First-principles data

## FeGeMg2O6 (#9)
DFT (r2SCAN) results
conventional cell volume: 437.2 Å³
number of atoms in the cell: 40

## Ag3P11 (#8)
DFT (r2SCAN) results
conventional cell volume (Z = 2): 574.8 Å³
volume per atom: 20.53 Å³

## WMoSe4 (Pmma)
r2SCAN+D3(BJ) results
conventional cell volume: 246.2 Å³
number of formula units Z: 2

## Ba2MnO3 (P-3m1)
DFT-PBEsol results
conventional cell volume (6 atoms): 101.2 Å³
volume per atom: 16.87 Å³

## SrMgO4 (C2)
WC results
conventional cell volume: 145.9 Å³
number of atoms in the cell: 12

## As2Cs5GeSb (#62)
hybrid DFT (HSE06) results
conventional cell volume: 1604 Å³
number of formula units Z: 4
volume per atom: 44.55 Å³

## MgTiN2 (Pmmn)
hybrid DFT (HSE06) results
conventional cell volume: 95.68 Å³
number of atoms in the cell: 8

## Sb4SrTaZn4 (#10)
MACE-MPA-0 (machine-learned potential) results
conventional cell volume: 230.2 Å³
number of formula units Z: 1

## titania (#227)
SevenNet-l3i5+D3(BJ) (machine-learned potential) results
conventional cell volume: 590.5 Å³
number of formula units Z: 8

## BaAlGe (I41md)
DFT-PBEsol results
conventional cell volume: 324.7 Å³
number of formula units Z: 4
volume per atom: 27.06 Å³

## BPd (#63)
PET-MAD-S 1.6 (machine-learned potential) results
conventional cell volume (8 atoms): 83.21 Å³
volume per atom: 10.40 Å³

## ordered In0.75Ga0.25Sb (#215)
PET-MAD-S 1.6 (machine-learned potential) results
conventional cell volume (8 atoms): 267.3 Å³
volume per atom: 33.42 Å³

## Ba6Ni3Sc2IrO18 (P3m1)
r2SCAN+U results
conventional cell volume (30 atoms): 396.6 Å³

## greenockite (cadmium(II) sulfide)
DFT (LDA) results
conventional cell volume (4 atoms): 95.40 Å³

## H7Li2Ni (#225)
DFT (r2SCAN) results
conventional cell volume: 248.0 Å³
number of atoms in the cell: 40
volume per atom: 6.200 Å³

## Li2MnN2 (#122)
DFT (r2SCAN) results
conventional cell volume (20 atoms): 202.0 Å³

## CoIr3 (#166)
DFT (r2SCAN) results
conventional cell volume (hexagonal axes, 12 atoms): 162.0 Å³
volume per atom: 13.50 Å³

## CrNi6Si (#123)
MACE-MPA-0 (machine-learned potential) results
conventional cell volume: 87.91 Å³
number of atoms in the cell: 8

## GaInN2 (#156)
DFT-PBE results
conventional cell volume: 55.62 Å³
number of formula units Z: 1

## Br4KSb (#12)
SevenNet-0+D3(BJ) (machine-learned potential) results
conventional cell volume (12 atoms): 409.3 Å³
volume per atom: 34.11 Å³

## CdSSe2TeZn3 (#1)
DFT-PBEsol results
conventional cell volume: 193.1 Å³
number of formula units Z: 1

## Fe11O17Rb (#160)
PBE+U results
conventional cell volume (hexagonal axes, 87 atoms): 1141 Å³

## N2OSe3 (#9)
r2SCAN+D3(BJ) results
remark: doubtful: two programs disagree under rVV10
conventional cell volume: 472.1 Å³
number of formula units Z: 4
volume per atom: 19.67 Å³

## NaCdPTe4 (I-4)
DFT (r2SCAN) results
conventional cell volume (Z = 2): 534.1 Å³